Simulation summary

cubic BiAuCa₂ in Fm3̄m, no. 225 (-0.75% (001) biaxial strain) was studied in HSE06, where its minimum optical phonon frequency ω_min at the Γ point (imaginary modes negative) equals 37.89 cm-1.
Within r2SCAN and HSE06, monoclinic ZnAgSrF₆ in C2/c, no. 15 is found to have an ε∞ of 2.32, a vibrational part of the static dielectric constant of 7.05, a refractive index of 1.52, a birefringence Δn of 0.145, a below-bandgap Fresnel reflectance of 0.043 and an electronic polarisability of 10.1 Å³ per formula unit.
orthorhombic zinc(II) oxide in Immm, no. 71 was studied in r2SCAN, where its ρ equals 6.22 g/cm^3, its E_hull (compound itself excluded from the hull) equals 130 meV per atom and its E_coh equals 3.66 eV per atom. Experimentally, ZnO (hexagonal, P63mc) has a density of 5606 kg/m³ (293 K) and a cohesive energy of 3.7563 eV per atom (0 K).
orthorhombic Zn₅Ag₂La in Immm, no. 71 was studied in r2SCAN, where its EFG Vzz (La) equals -11.0 ×10²¹ V/m², its η of the EFG at La equals 0.30, its absolute value of the nuclear quadrupole coupling constant of lanthanum equals 54.5 MHz, its max. NQR freq. (La) equals 11.6 MHz, its EFG Vzz (Ag) equals -5.22 ×10²¹ V/m² and its η of the EFG at Ag equals 0.07.
Within r2SCAN, tetragonal ZnScY₂ in P4mm, no. 99 is found to have a net magnetic moment μ of 0.00 μ_B/atom.
tetragonal Ga₇NiLa₂ in P4̄m2, no. 115 was studied in r2SCAN, where its real dielectric function ε1(633 nm) equals -6.2 and its imaginary part of the relative permittivity at 633 nm equals 27.
CaIrZnIn in C2/m was studied in r2SCAN, where its plasma frequency ωp equals 4.14 eV, its √⟨v_F²⟩ equals 5.13 ×10⁵ m/s, its ρλ equals 16.4 ×10⁻¹⁶ Ω m², its smallest principal plasma frequency equals 2.60 eV, its largest principal plasma frequency equals 4.72 eV and its ρλ along the most favorable axis equals 12.1 ×10⁻¹⁶ Ω m².
rhombohedral Y₂SSe₂ in R3m, no. 160 was studied in r2SCAN+D3(BJ), where its mean atomic volume equals 27.3 Å³/atom.
monoclinic Sc₆GeS₃ in P2₁/m, no. 11 was studied in r2SCAN, where its elastic stiffness constant C46 equals 7.0 GPa.
tetragonal Zn₄AgPt₃Ca₂ in P4̄m2, no. 115 was studied in r2SCAN, where its maximum ρλ over the transport axes equals 16.5 ×10⁻¹⁶ Ω m².
triclinic AlGaCu₂OSe₃ in P1, no. 1 was studied in r2SCAN (remark: doubtful), where its hole effective mass (harmonic mean over directions) equals 0.455 m₀.
Within r2SCAN, monoclinic niobium dioxide in C2/m, no. 12 (absolute temperature 600 K) is found to have a cubic anharmonicity of the forces at classical thermal amplitudes as a percentage of the harmonic term of 22, a percentage contribution of four-phonon processes to the scattering of heat-carrying phonons of 9 and a percentage of lattice thermal conductivity from wave-like tunnelling of 8.
Cl at an interstitial site in beta-gallia in C2/m, no. 12 was studied in r2SCAN with HSE06 band edges, where its E(+/−) - E_VBM equals 2.79 eV and its E_CBM - E(+/−) equals 1.39 eV.
cubic AlAgIrZr in F4̄3m, no. 216 was studied in LDA, where its mean atomic volume equals 16.2 Å³/atom.
Within r2SCAN+rVV10 shifted to the HSE06 gap, rhombohedral ScTm₃K₄Se₈ in R3̄m, no. 166 (remark: 4f levels left out) is found to have a calculated excess of the optical onset over the energy gap of 0.43 eV, a lowest photon energy with direct absorption coefficient α_dir ≥ 10 μm⁻¹ of 3.55 eV, a coefficient of direct absorption for 589 nm light of 0.00 per μm and an ideal PCE at 0.5 μm absorber thickness (direct transitions only) of 4.8 %.
Within r2SCAN+rVV10, amorphous Ge5S48Te47 (remark: a learned potential made the glass; this method failed its lab check; its conductivities tend to be low) is found to have an Allen-Feldman thermal conductivity at 100 K of 0.136 W/(m·K), an Allen-Feldman thermal conductivity at 150 K of 0.144 W/(m·K), an Allen-Feldman thermal conductivity at 200 K of 0.147 W/(m·K), an Allen-Feldman thermal conductivity at 250 K of 0.148 W/(m·K), an Allen-Feldman thermal conductivity at 400 K of 0.150 W/(m·K) and an Allen-Feldman thermal conductivity at 500 K of 0.151 W/(m·K).
Within r2SCAN, cubic Al₂RhTa₃C in Fd3̄m, no. 227 is found to have a σ_abs/V for a small spherical nanoparticle in water at λ = 400–700 nm of 14 μm²/μm³ and a σ_abs/V for a small spherical nanoparticle in water at λ = 700–1350 nm of 4.8 μm²/μm³.
Within DSH, rhombohedral SnIn₂BaO₆ in R3̄, no. 148 is found to have a calculated min. direct gap of 5.481 eV.
Within r2SCANh, tetragonal AlIn₄P₃Sb₂ in I4̄m2, no. 119 is found to have a calculated bandgap energy of 1.06 eV.
the orthorhombic GeS(100)/tetragonal BiOI(001) heterointerface was studied in r2SCAN+rVV10 with HSE06 band edges, where its VBO (GeS − BiOI) equals 1.82 eV and its CBO (GeS − BiOI) equals 1.50 eV.
monoclinic Al₂BaP₂ in P2₁/m, no. 11 was studied in r2SCAN, where its B/G equals 1.58, its longitudinal acoustic velocity equals 5.38 km s⁻¹, its shear-wave speed cs equals 3.15 km s⁻¹, its mean sound speed equals 3.49 km s⁻¹, its Debye temperature (ΘD) equals 359 K and its minimum lattice thermal conductivity κ_min equals 0.78 W/(m·K).
NiMnN2 in I-42d was studied in HSE06, where its calculated single-spin-channel band gap equals 2.21 eV.
Within r2SCAN+rVV10 and r2SCAN, monoclinic DyO₂H₂Cl in P2₁/m, no. 11 is found to have a Fröhlich coupling constant α for electrons of 3.35, an e⁻ polaron binding energy of 165 meV, an electron polaron effective mass of 2.0 m₀, a Fröhlich electron-phonon coupling parameter for holes of 4.53, a hole polaron binding energy of 229 meV and an averaged LO-phonon energy ELO of 47 meV.
A neutral Rb vacancy defect in tetragonal AuAgRb₂H₆ in I4/mmm, no. 139 (40-atom supercell, referenced to the pure elements) was studied in MACE-MPA-0 (machine-learned potential), where its E_form equals 1.82 eV.
Within r2SCAN+U shifted to the HSE06 gap, tetragonal Mo₂Dy₂O₇ in I4₁/a, no. 88 (remark: 4f levels left out) is found to have a calculated excess of the optical onset over the energy gap of 0.53 eV, a lowest photon energy with direct absorption coefficient α_dir ≥ 10 μm⁻¹ of 2.04 eV, a coefficient of direct absorption for 589 nm light of 12 per μm and an ideal PCE at 0.5 μm absorber thickness (direct transitions only) of 17.4 %.
monoclinic SnCuBiSe₃ in P2₁/m, no. 11 was studied in r2SCAN+rVV10 shifted to the HSE06 gap, where its n(0) equals 4.31, its ε∞ equals 18.6, its index of refraction n for 589 nm light equals 5.30, its static electronic birefringence equals 0.849, its birefringence value (Δn) at λ = 589 nm equals 1.061 and its lowest photon energy with direct absorption coefficient α_dir ≥ 1 μm⁻¹ equals 1.33 eV.
rhombohedral Ir₃Co₂ in R3̄m, no. 166 was studied in r2SCAN, where its formation energy equals 0.04 eV per atom.
Within perturbation theory (r2SCAN), monoclinic ordered InSe₀.₇₅S₀.₂₅ in Cm, no. 8 (temperature: 300, bands: hse06, carriers: electrons, doping: 19) is found to have a high-frequency dielectric constant used as input to AMSET of 7.0.
P-type carriers in monoclinic Bi₂AgSe₃Cl in P2₁/m, no. 11 was studied in r2SCAN+SOC (remark: The undoped crystal's own electrons and holes change the coefficient by 10 μV/K or more up to 10¹⁸ per cm³ at 600 K and up to 10¹⁹ at 900 K, and the second set's often at heavier doping and lower temperature too. Those values hang on the gap, and on giving electrons and holes the same relaxation time. r2SCAN usually makes a gap too narrow. HSE06 gives these bands a gap of 0.81 eV), where its thermoelectric power at 600 K and a carrier density of 1e+18 cm⁻³ equals 404 μV/K, its thermoelectric power at 600 K and a carrier density of 1e+19 cm⁻³ equals 504 μV/K, its thermoelectric power at 600 K and a carrier density of 1e+20 cm⁻³ equals 312 μV/K and its thermoelectric power at 600 K and a carrier density of 1e+21 cm⁻³ equals 122 μV/K.
Within r2SCAN+rVV10, orthorhombic Sc₃GeSe₂ in Fddd, no. 70 is found to have a formation energy of -1.63 eV per atom.
Within r2SCAN, hexagonal Mn₄Ni₈OS₁₁ in P6₃mc, no. 186 is found to have a ρ of 5.01 g/cm^3, an E_hull (compound itself excluded from the hull) of 57 meV per atom and an E_coh of 4.28 eV per atom.
Within PET-OMat-S (machine-learned potential), Cd substituting for W in WPt2 in Immm (1 in 9) is found to have a substitution energy E_sub of 0.94 eV.